Simulation summary

The (0 0 1) facet of umangite (Cu3Se2) was studied in RPBE (remark: on (001), next to Cu and Se), where its barrier to splitting gaseous O2 in RPBE equals 1.08 eV and its energy of O2's fragments side by side in RPBE equals 0.17 eV.